Computed values

δ-Ni2Al3, (02-21) slab, no spin / r²SCAN / surface energy per unit area 2.00 J/m²
CuPt2VO7 (P-1) / r²SCAN+U / magnetization M 0.00 μ_B/atom
Sr2BeO3 (Cmce) / r²SCAN / a-axis hole effective mass 1.1 m_0 / m*_h,b 3.4 m_0 / hole mass parallel to the c-axis 6.9 m_0
CuSnTeO6 (C2/c) / r²SCAN / band-gap shift per unit pressure -44.8 meV/GPa / calculated V(dE_g/dV) 3.70 eV / calculated V(∂E_g^dir/∂V) 3.91 eV / logarithmic volume derivative of the magnetic moment -0.07 / bulk modulus B 82.5 GPa
Mn2AgAu8 (C2/m) / r²SCAN / largest local spin moment inside an integration sphere 4.27 Bohr magnetons
diamond cubic silicon, P(Si)–Si(i) center / r²SCAN (remark: P_Si–Si_i(+1) has rearranged away from the named sites; P_Si–Si_i(0) has rearranged away from the named sites) / ε(0/1+) − E_v 0.30 eV
haydeeite (Cu3Mg(OH)6Cl2) / optB86b-vdW / spin moment per Cu atom 0.63 Bohr magnetons
Mg3Rh5 (Cmmm) / r²SCAN / C11 193 GPa / C12 127 GPa / C13 140 GPa / C22 254 GPa / C23 74.4 GPa / C33 246 GPa
AuGe63 (P-43m) / r²SCAN / compression modulus 70 GPa
film of R-3m AgScO2 (0001) on P-3m1 MgI2 (0001) / r²SCAN+rVV10 with HSE06 band edges / valence band offset ΔE_v (positive if lower in MgI2) 2.77 eV / conduction band offset ΔE_c (positive if lower in MgI2) 2.15 eV
InxAl1−xP (x = 0.5625)/AlAs, (110) orientation, at the in-plane lattice constant of AlAs / HSE06 + spin-orbit coupling / conduction band offset ΔE_c (positive if lower in In0.5625Al0.4375P) -0.00277 eV / valence band offset ΔE_v (positive if lower in AlAs) -0.140 eV / calculated bandgap of In0.5625Al0.4375P 2.13 eV / calculated bandgap of AlAs 1.99 eV
C8H6Te2 (P21/c) / rVV10 / cell volume per atom 13.3 Å^3/atom
Sc8CoPd2 (C2/m) / r²SCAN / formation energy -0.40 eV atom⁻¹
C8H11Br3Ti (P-1) / HSE / calculated electronic band gap 3.30 eV
Sc4GaSiO (Cmcm) / r²SCAN / electron occupation of the 3d subshell per scandium atom 1.7 / centre of gravity of the occupied Sc 3d states with respect to the Fermi energy -2.30 eV / electron occupation of the 4s subshell per gallium atom 1.3 / centre of gravity of the occupied Ga 4s states with respect to the Fermi energy -6.45 eV / electron occupation of the 4p subshell per gallium atom 2.8 / centre of gravity of the occupied Ga 4p states with respect to the Fermi energy -1.75 eV
pyrite-type palladium pernitride / r²SCAN + spin-orbit coupling (remark: The undoped crystal's own electrons and holes change the coefficient by 10 μV/K or more up to 10²⁰ per cm³ at 300 K, up to 10²¹ at 600 K and up to 10²¹ at 900 K, and the second set's often at heavier doping and lower temperature too. Those values hang on the gap, and on giving electrons and holes the same relaxation time. r2SCAN usually makes a gap too narrow. HSE06 gives these bands a gap of 0.16 eV) / thermopower of the undoped material at 600 K assuming DOS-proportional scattering -40 uV/K / thermopower of the undoped material at 900 K assuming DOS-proportional scattering -32 uV/K